Simulation summary

[LDA] AlNi2Ga (Fm-3m, #225): unit-cell volume = 182.0 Å³, number of formula units Z = 4, volume per atom = 11.38 Å³
[BEEF-vdW] Sc2Se3 (Fddd, #70): unit cell volume (Z = 16) = 1986 Å³
[r2SCAN] GaZn14Mg (Amm2, #38): unit cell volume = 476.8 Å³, number of formula units Z = 2
[r2SCAN] Hf3CeO8 (P-1, #2): unit-cell volume = 293.3 Å³, number of formula units Z = 2
[r2SCAN] Pb5Ge11 (P3m1, #156): volume of the conventional unit cell = 452.3 Å³, number of formula units Z = 1
[r2SCAN+SOC] Zr3Ta3SiGe2 (P-6): volume of the conventional unit cell (9 atoms) = 164.6 Å³
[r2SCAN] Cu (Fm-3m, #225): cell volume V (4 atoms) = 45.76 Å³, volume per atom = 11.44 Å³
[r2SCAN+rVV10] AlCsCl4 (Pnma, #62): unit cell volume (24 atoms) = 745.2 Å³, volume per atom = 31.05 Å³
[r2SCAN+U] MnO (I-4m2, #119): conventional cell volume (Z = 2) = 52.80 Å³
[PBE+D4] Al4Sb3Bi (P-4m2, #115): cell volume = 240.1 Å³, number of atoms in the cell = 8
[PBEsol] TiTa5C3Si3 (Cm, #8): unit cell volume (Z = 2) = 326.5 Å³
[r2SCAN] TiNb4Mo3 (Pmmm): unit-cell volume (Z = 1) = 134.8 Å³
[r2SCAN+U] RaNi4O8 (R-3m): conventional cell volume (hexagonal axes, 39 atoms) = 548.3 Å³
[PBE+D3(BJ)] RuTa4S8 (P-3m1, #164): cell volume (Z = 1) = 225.2 Å³
[r2SCAN] MoTa2 (P4/mmm, #123): unit cell volume (6 atoms) = 102.7 Å³
[r2SCAN] LaTeF (P4/nmm, #129): unit cell volume (6 atoms) = 142.2 Å³